{"formula": "MoAu5", "sg": "Cmmm, No. 65", "xc": "DFT-PBEsol", "remark": "not the ground state", "ΔE_f [eV per atom]": 0.2}
{"formula": "TaAs2(10-1)/AlP(110) Schottky contact", "xc": "r2SCAN+rVV10 with HSE06 band edges", "remark": "this method failed a lab check: a barrier's change between two metals on one substrate", "n-type barrier height [eV]": 0.73, "p-type barrier height [eV]": 1.53}
{"formula": "CoGaAl", "sg": "P42/mmc, No. 131", "case": "+3% uniaxial strain along [001]", "xc": "LDA (VWN)", "density of electronic states g(E) within roughly 0.2 eV on either side of the Fermi level [states/eV per atom]": 0.536}
{"formula": "CuZrO3", "sg": "P-1", "xc": "DFT-r2SCAN", "site magnetic moment (max.) [μ_B]": 0.66, "magnetization [T]": 0.00, "magnetic energy difference ΔE = E_other − E_FM (lowest-energy other order) [meV per magnetic atom]": -12}
{"formula": "V2Mo2O11", "sg": "C2, No. 5", "xc": "r2SCAN+U", "bulk modulus B [GPa]": 82}
{"formula": "VCr4Mn5", "sg": "P4/mmm, No. 123", "xc": "DFT-r2SCAN", "plasma frequency [eV]": 4.60, "square root of the mean-square Fermi velocity [×10⁵ m/s]": 4.67, "interconnect figure of merit ρλ [×10⁻¹⁶ Ω m²]": 11.9, "lowest Drude plasma frequency [eV]": 4.28, "maximum plasma frequency [eV]": 4.76, "product of resistivity and electron mean free path along the most favourable axis [×10⁻¹⁶ Ω m²]": 10.5}
{"formula": "Cs3OAt", "sg": "P63/mmc, No. 194", "xc": "r2SCAN+rVV10", "electron effective mass m_n* (density of states) [mₑ]": 0.31, "effective density of states in the conduction band at 300 K [per cm³]": 4.3e+18, "energy separation between the two lowest conduction bands [eV]": 1.05, "hole effective mass m_p* [mₑ]": 12, "density-of-states mass m_d* for holes [mₑ]": 13, "effective valence band density of states (300 K) [per cm³]": 1.2e+21}
{"formula": "Sc2MgRh", "sg": "Immm", "xc": "DFT-r2SCAN", "reflectivity (450 nm) [%]": 45, "reflectivity (550 nm) [%]": 50, "reflectivity (633 nm) [%]": 52, "reflectivity (650 nm) [%]": 51}
{"formula": "Y2ScN3", "sg": "P-3m1, No. 164", "xc": "DFT-HSE06", "calculated minimum direct band gap [eV]": 1.627, "hole effective mass (harmonic mean over directions) [mₑ]": 0.393}
{"formula": "La2GaAl2Ge", "sg": "P-6m2", "case": "(11-20) surface, 4.3 Å film", "xc": "DFT-HSE06", "calculated band gap E_g [eV]": 0.0}
{"formula": "MnSe2O5", "sg": "C2/c, No. 15", "case": "(001) surface, 10.2 Å film", "xc": "DFT-HSE06", "valence band maximum below the vacuum level [eV]": 6.3}
{"formula": "ordered Sr0.5Ca0.5Pd2", "sg": "F-43m, No. 216", "xc": "DFT-r2SCAN", "shortest Pd–Pd distance [Å]": 2.74, "nearest-neighbour Ca–Pd distance [Å]": 3.22, "nearest-neighbour Sr–Pd distance [Å]": 3.22}